Calculated properties

compound & symmetry & case & functional & result \\
\hline
orthorhombic Al2FeY & No. 63 & - & r2SCAN & average interband dielectric loss factor ε″ over the 800–2500 nm band 27 \\
rhombohedral Au3AgS2 & No. 166 & p-type transport & r2SCAN+SOC & S (300 K, doping 1e+18 cm⁻³) 444 μV K⁻¹; S (300 K, doping 1e+19 cm⁻³) 264 μV K⁻¹; S (300 K, doping 1e+20 cm⁻³) 153 μV K⁻¹; S (300 K, doping 1e+21 cm⁻³) 103 μV K⁻¹ \\